First-principles data

Within r²SCAN, In₄Rh₂SrBa [#38] is found to have a unit cell volume of 401.6 Å³ and a number of formula units Z of 2.

In₃B₄P₆As [#160] was studied in PET-OMat-S (machine-learned potential), where its volume of the conventional unit cell (hexagonal axes) equals 734.3 Å³ and its number of formula units Z equals 3.

Within r²SCAN, CaTiTeO6 [P312] is found to have a cell volume of 115.4 Å³ and a number of formula units Z of 1.

MnBa₂TeO₆ [#225] was studied in PET-OMat-S (machine-learned potential), where its conventional cell volume equals 579.8 Å³, its number of atoms in the cell equals 40 and its volume per atom equals 14.49 Å³.

Ga5P4Sb [I-4] was studied in GFN1-xTB (tight binding), where its unit cell volume (20 atoms) equals 470.9 Å³.

Within r²SCAN+D4, Ga₃Ag₃Ca [#11] is found to have a volume of the conventional unit cell (Z = 2) of 261.3 Å³ and a volume per atom of 18.67 Å³.

Within r²SCAN, Zn₂YGe₂ [#63] is found to have a cell volume of 367.4 Å³ and a number of formula units Z of 4.

Ga₂Cu₄SrBa [#166] was studied in r²SCAN+rVV10, where its cell volume (hexagonal axes, 24 atoms) equals 509.5 Å³ and its volume per atom equals 21.23 Å³.

Within SOGGA, NaPH₂ [#44] is found to have a unit cell volume of 117.5 Å³, a number of atoms in the cell of 8 and a volume per atom of 14.69 Å³.

Ba₃PdV₄P₈O₃₂ [#5] was studied in r²SCAN+U, where its unit-cell volume (96 atoms) equals 1287 Å³.

Within r²SCAN, SnGaAu₄Sb₂ [#139] is found to have a volume of the unit cell of 356.6 Å³, a number of atoms in the cell of 16 and a volume per atom of 22.29 Å³.

MnLuSi₃ [#194] was studied in GGA-PBE, where its volume of the unit cell (Z = 2) equals 155.1 Å³.

Within PET-MAD-S 1.6 (machine-learned potential), Ga₂MgSiN₄ [#121] is found to have a cell volume V (Z = 2) of 175.6 Å³.

K2Cu2Si3C [I4mm] was studied in PET-OMAD-S (machine-learned potential), where its cell volume V equals 517.9 Å³ and its number of atoms in the cell equals 16.

Sn₂H₂Cl₄ [#14] was studied in r²SCAN+rVV10, where its unit-cell volume equals 393.8 Å³ and its number of formula units Z equals 2.

Within HSE, Ag2SiS3 [P21/c] is found to have a volume of the unit cell of 531.4 Å³ and a number of atoms in the cell of 24.

Within r²SCAN, Ir₃TaMg₂ [#65] is found to have a unit-cell volume (24 atoms) of 365.5 Å³.

Within rigid-ion Morse (force field), α-PbO2-type SnO2 [Pbcn] is found to have a cell volume of 142.2 Å³ and a number of atoms in the cell of 12.

Be₂CaNaF₇ [#33] was studied in r²SCAN0, where its cell volume (Z = 4) equals 535.0 Å³ and its volume per atom equals 12.16 Å³.

Within PBE+D3(BJ), α-V2O5 [Pmmn] is found to have a unit cell volume of 180.0 Å³ and a number of atoms in the cell of 14.

Within MACE-MPA-0 (machine-learned potential), GaAuGeTe₄ [#82] is found to have a unit cell volume of 446.9 Å³, a number of atoms in the cell of 14 and a volume per atom of 31.92 Å³.

Hf8C4N [R-3m] was studied in PET-MAD-S 1.6 (machine-learned potential), where its volume of the unit cell (hexagonal axes, Z = 3) equals 584.5 Å³.

Within PET-OMat-S (machine-learned potential), MgMo2Si2 [P4/mbm] is found to have a volume of the unit cell of 148.0 Å³ and a number of formula units Z of 2.

Within CHGNet 0.3.0+D3(BJ) (machine-learned potential), Sb₂Te₃ [#164] is found to have a unit cell volume (5 atoms) of 157.6 Å³.